DFT results

With r2SCAN with spin–orbit coupling, we obtain for SrMnS2 [Cmcm] a magnetocrystalline anisotropy (MCA) of 0.021 meV per magnetic atom.